Simulation summary

manganese(II) niobate [C2/m, No. 12] by r2SCAN+U → largest sphere-integrated spin magnetic moment 4.19 μB
SrAgF5 [C2/c] by DFT (r2SCAN) → largest sphere-integrated spin magnetic moment 0.83 μB, altermagnetic stabilisation energy, min E_other − min EAM -2.7 meV per magnetic atom
C8H24MnN2Se10Sn4 [I-4, No. 82] by r2SCAN+rVV10 → largest sphere-integrated spin magnetic moment 4.27 μB
CrHf3S6 [R-3, No. 148] by DFT (r2SCAN) → largest sphere-integrated spin magnetic moment 3.53 μB
Sc4FeCu [P4/mmm, No. 123] by DFT (r2SCAN) → largest sphere-integrated spin magnetic moment 2.33 μB
Li4NiTaO6 [C2, No. 5] by r2SCAN+U → largest sphere-integrated spin magnetic moment 0.99 μB